Computed values

According to LDA, S1 Sn1 Te1 in P6<sub>3</sub>mc has a volume of the conventional unit cell of 148.2 Å³ and a number of formula units Z of 2.
According to r2SCAN+rVV10, MnPo2 in P-3m1 has a volume of the conventional unit cell of 87.18 Å³ and a number of formula units Z of 1.
According to vdW-DF2, KAsSe2 in Cc has a volume of the conventional unit cell of 1090 Å³, a number of formula units Z of 8 and a volume per atom of 34.07 Å³.
According to MACE-MPA-0 (machine-learned potential), C6 Ge1 Si5 in P3m1 has a volume of the conventional unit cell (Z = 1) of 130.2 Å³.
At the PET-OMAD-S (machine-learned potential) level, S1 Se1 Sn2 in R-3m shows a volume of the conventional unit cell (hexagonal axes) of 299.1 Å³, a number of formula units Z of 3 and a volume per atom of 24.92 Å³.
At the PBE level, Al1 As1 P2 Sb2 in P3m1 shows a volume of the conventional unit cell (6 atoms) of 187.6 Å³.
According to HSE06, As4 La1 Sc3 Te4 in Pm has a volume of the conventional unit cell (12 atoms) of 285.1 Å³.
According to r2SCAN, Mn1 Pd2 Sc1 in P4/mmm has a volume of the conventional unit cell (4 atoms) of 65.64 Å³.
According to SCAN, Fr1 I3 Mg1 in P6<sub>3</sub>/mmc has a volume of the conventional unit cell (10 atoms) of 421.2 Å³.
According to MACE-MPA-0 (machine-learned potential), Co3 Ni2 Pd1 in P3m1 has a volume of the conventional unit cell of 70.96 Å³ and a number of atoms in the cell of 6.
According to HSE06, Ag4 Cu4 Ge1 in I4/mmm has a volume of the conventional unit cell (18 atoms) of 273.3 Å³.
At the PBEsol level, Hf4 Ni4 Pb1 Si3 in P-43m shows a volume of the conventional unit cell (Z = 1) of 197.6 Å³ and a volume per atom of 16.46 Å³.
At the PET-MAD-S 1.6 (machine-learned potential) level, WMo2 in P-1 shows a volume of the conventional unit cell (6 atoms) of 95.25 Å³ and a volume per atom of 15.88 Å³.
At the PET-OMat-S+D3(BJ) (machine-learned potential) level, Li2ZnSc2Se4S in Cm shows a volume of the conventional unit cell (Z = 2) of 481.4 Å³ and a volume per atom of 24.07 Å³.
According to MACE-MPA-0 (machine-learned potential), B2 Ga1 O6 Sr1 in R-3 has a volume of the conventional unit cell (hexagonal axes) of 356.8 Å³ and a number of formula units Z of 3.
At the rigid-ion Morse (force field) level, ZrSiO4 in F-43m shows a volume of the conventional unit cell of 585.0 Å³ and a number of atoms in the cell of 24.
According to PET-OMAD-S (machine-learned potential), Ag1 Au2 Ga2 Sc1 in P-3m1 has a volume of the conventional unit cell (6 atoms) of 102.6 Å³.
At the rev-vdW-DF2 level, Mo3 Re1 Te8 in Pmm2 shows a volume of the conventional unit cell (Z = 1) of 303.8 Å³.
At the PET-OMAD-S (machine-learned potential) level, Nb1 O10 Sb1 Ta2 in Pm shows a volume of the conventional unit cell of 193.4 Å³ and a number of formula units Z of 1.
According to PBEsol, Ni2 Pb2 Sn2 Zn1 in Cm has a volume of the conventional unit cell (Z = 2) of 284.7 Å³.
At the PBEsol0 level, O6 Os2 Sr1 in P-31m shows a volume of the conventional unit cell of 121.5 Å³, a number of formula units Z of 1 and a volume per atom of 13.50 Å³.
According to r2SCAN+rVV10, β-KTe in P6<sub>3</sub>/mmc has a volume of the conventional unit cell (8 atoms) of 324.9 Å³.
According to PBE, Mn1 O3 Zr1 in R3c (remark: not the ground state) has a volume of the conventional unit cell (hexagonal axes) of 372.4 Å³, a number of atoms in the cell of 30 and a volume per atom of 12.41 Å³.
At the HSEsol level, AcAlO3 in Pm-3m shows a volume of the conventional unit cell of 55.90 Å³, a number of formula units Z of 1 and a volume per atom of 11.18 Å³.
According to r2SCAN, Ag3 Yb5 in I4/mcm has a volume of the conventional unit cell of 870.7 Å³ and a number of formula units Z of 4.
At the r2SCAN+rVV10 level, Ba2 Dy1 S5 Tl1 in Cmc2<sub>1</sub> shows a volume of the conventional unit cell of 956.2 Å³, a number of formula units Z of 4 and a volume per atom of 26.56 Å³.
According to rVV10, Br7 Ca2 I1 Sr2 in Cm has a volume of the conventional unit cell of 856.6 Å³ and a number of formula units Z of 2.
According to r2SCAN, Ga4 P3 Sb1 in P-43m has a volume of the conventional unit cell of 177.6 Å³ and a number of formula units Z of 1.
At the r2SCAN level, As2 Ba1 O8 Ti1 in C2/m shows a volume of the conventional unit cell of 355.4 Å³ and a number of atoms in the cell of 24.
At the PBEsol level, CuTl3As2Se2 in P-4m2 shows a volume of the conventional unit cell (Z = 1) of 221.4 Å³ and a volume per atom of 27.68 Å³.
At the r2SCAN+rVV10 level, B3 In1 P3 Sb1 in P3m1 shows a volume of the conventional unit cell of 129.3 Å³ and a number of atoms in the cell of 8.
According to r2SCAN+rVV10, As2 Pb1 Sn2 in R-3m has a volume of the conventional unit cell (hexagonal axes, Z = 3) of 394.1 Å³ and a volume per atom of 26.27 Å³.